Simulation summary

| Crystal | Space group | Theory | Maximum acousto-optical figure of merit n⁶p²/(ρv³) for longitudinal sound waves [10⁻¹⁵ s³/kg] | max. Brillouin FOM (n⁷p²/ρv) [10⁻⁹ m² s/kg] | Pressure dependence of the mean index of refraction d⟨n⟩/dP [10⁻³ per GPa] | Largest stress-optical coefficient [per TPa] |
|---|---|---|---|---|---|---|
| AgAsO4 | C2/c, No. 15 | r2SCAN+rVV10 | 45.70 | 907 | 19.11 | 133.97 |